According to r²SCAN+rVV10, BaSrMgSb2 in Cmc2_1, No. 36 has a Ba-site V_zz of 6.72 ×10²¹ V/m², a Ba-site field-gradient asymmetry parameter of 0.38, a magnitude of the Ba quadrupole coupling constant of 38.4 MHz, a Ba NQR frequency ν_NQR (highest line) of 19.6 MHz, a Sr-site V_zz of 3.17 ×10²¹ V/m² and a Sr-site field-gradient asymmetry parameter of 0.12.
At the r²SCAN+rVV10 level, Rb2Pu2TiSe6 in C2/m, No. 12 shows a magnitude of the Ti quadrupole coupling constant of 5.80 MHz and a Ti NQR frequency ν_NQR (highest line) of 1.13 MHz.
According to DFT-HSE06, KTl2MnBr6 in P-1, No. 2 has a maximum magnitude of the atomic-sphere moment μ(Mn) of 3.96 μB.
According to DFT-HSE06, CaPb2Hf3O9 in Cmmm, No. 65 (at 4.5 GPa) has a calculated minimum direct band gap of 4.311 eV.
At the r²SCAN+rVV10 level, RhTe2Br in C2/m, No. 12 shows an E_f of -0.44 eV/atom.
According to DD-r²SCANH with spin-orbit coupling, Na2In2SiS6 in Cc has an energy by which the lowest direct gap exceeds the band gap with the DD-r2SCANH functional of 0.00 eV.
According to DFT-r2SCAN, Sc2RhZn in Pmma (remark: metallic, and in good metals electrons carry most of the heat) has a K/μ of 2.21, a longitudinal sound velocity of 5.32 km s⁻¹, a transverse wave speed c_T of 2.83 km s⁻¹, a mean acoustic wave velocity of 3.16 km s⁻¹, a θ_D of 362 K and a minimum lattice thermal conductivity of 0.91 W/m-K.
According to DFT-PBEsol, Zr2HfGeO8 in I-4, No. 82 has a bulk modulus of 219 GPa.
According to r²SCAN+rVV10 with HSE06 band edges, a germanium-site vacancy (V_Ge) in stannite-type Cu2CdGeTe4 (under the most favorable growth conditions for the defect) (remark: further charges may be stable) has a midgap formation energy of 2.40 eV.
According to r²SCAN shifted to the HSE06 gap, Ba2PuTiO6 in Fm-3m has a direct absorption onset at α = 10 μm⁻¹ of 3.72 eV, a 589 nm absorption coefficient due to k-conserving transitions of 0.00 per μm and an ideal PCE at 0.5 μm absorber thickness (direct transitions only) of 0.9 %.
According to r²SCAN+U, Ce3O4Br in Cmcm, No. 63 has a mean Bader charge on cerium atoms of 2.09 e, a mean Bader charge on oxygen atoms of -1.37 e and a mean Bader charge on bromine atoms of -0.80 e.
According to GLLB-SC, PbPtO3 in Cmcm (on the lattice of BaPtO3) has an orientationally averaged effective hole mass (harmonic average) of 0.924 mₑ.